With DFT (r2SCAN), we obtain for Cu1 O6 Sr2 Ta1 in Fm-3m, No. 225 a valence-band separation E_v1 − E_v2 within the VBM spin channel of 0.00 eV.